First-principles data

compound; symmetry; functional; result
orthorhombic Sn4Pt2Sr; No. 62; r2SCAN; "Pt–Sn nearest-neighbor distance 2.74 Å; Sr–Sn nearest-neighbor distance 3.26 Å"
monoclinic Ru2Y3Ge4; No. 12; r2SCAN; "Ru–Ge nearest-neighbor distance 2.42 Å; Y–Ge nearest-neighbor distance 2.94 Å"
trigonal MgBiKI6; No. 149; r2SCAN+rVV10; "Mg–I nearest-neighbor distance 2.93 Å; Bi–I nearest-neighbor distance 3.08 Å; K–I nearest-neighbor distance 3.44 Å"
In2Se3; C2/m; r2SCAN+rVV10; In–Se nearest-neighbor distance 2.69 Å